Calculations on tetragonal TiWPtAl (space group P4mm) with PBEsol yield a unit cell volume of 60.20 Å³ and a number of atoms in the cell of 4.
Calculations on orthorhombic NbWCo₂ (space group Pbcm) with r2SCAN yield a volume of the unit cell of 1128 Å³, a number of atoms in the cell of 80 and a volume per atom of 14.10 Å³.
With r2SCAN, we obtain for Pb2Fe2OS2F2 (space group I4/mmm) a unit cell volume (Z = 2) of 296.6 Å³.
Calculations on hexagonal LiBeSb (space group P6₃mc) with HSE06 yield a cell volume of 99.96 Å³ and a number of atoms in the cell of 6.
With r2SCAN, we obtain for orthorhombic Pb₂BiInS₅ (space group Cmc2₁) a conventional cell volume of 915.0 Å³ and a number of formula units Z of 4.
With r2SCAN, we obtain for trigonal Co₂RhIr₂ (space group P3̄m1) a unit cell volume (5 atoms) of 64.75 Å³.
With PBEsol, we obtain for hexagonal Nb₄B₂TiSe (space group P6̄m2) a cell volume of 118.7 Å³, a number of formula units Z of 1 and a volume per atom of 14.84 Å³.
With MS-PBEl, we obtain for Ru3Al4 (space group R-3m) a cell volume (hexagonal axes, Z = 3) of 311.4 Å³.